Computed values

With r2SCAN+rVV10, we obtain for a neutral O vacancy in Pu(HPO3)2 (P-3m1) (O-rich) a formation energy of 4.66 eV.
Calculations on monoclinic LiLuW2O8 (#13) with r2SCAN yield an energy above hull of 0.0 meV/atom, a cohesive energy of 6.45 eV/atom, a density of 7.89 g/cm³ and a formation energy with spin-orbit coupling of -2.726 eV/atom.
Calculations on tetragonal Mn2Fe4Al3In3 (#139) with MACE-MPA-0 (machine-learned potential) (remark: doubtful: it relaxed to a cell whose proportions differ from the given one's by over 8%) yield a lowest optical phonon at the zone centre (negative if imaginary) of -63.39 cm⁻¹.
Calculations on monoclinic Mn2Ta2O7 (#12) (at T = 300 K) with r2SCAN+U yield a lattice thermal conductivity (a) of 2.4 W/(m K), a lattice thermal conductivity (b) of 1.8 W/(m K) and a lattice thermal conductivity (c) of 1.9 W/(m K).
With PBEsol, we obtain for L12 Pd3Sn(311) (#221) (slab thickness = 4.8 Å) a calculated band gap of 0.00 eV.
With HSE06 with spin–orbit coupling, we obtain for Janus SnSeS a undoped conductivity over relaxation time (a, 900 K) of 0.0024 ×10¹⁸ per Ω m s and a undoped conductivity over relaxation time (c, 900 K) of 0.00074 ×10¹⁸ per Ω m s.
With DD-RSH-CAM, we obtain for cubic LiScNiPb (#216) a calculated band gap of 0.26 eV.
Calculations on orthorhombic YGa3N4 (#25) (at the lattice parameters of InGa3N4) with BEEF-vdW yield a lowest optical phonon at the zone centre (negative if imaginary) of 104.4 cm⁻¹.